[r2SCAN+rVV10] LiBF4 (space group R-3): bulk modulus = 32 GPa